DFT results

Formula; Symmetry; Functional; Result
rhombohedral Se4Sn3Sr; R-3m; optB86b-vdW; "unit-cell volume (hexagonal axes) 678.2 Å³; number of atoms in the cell 24"
Zr3GeO8; Pmm2; MACE-MPA-0 (machine-learned potential); "unit-cell volume 138.4 Å³; number of formula units Z 1; volume per atom 11.53 Å³"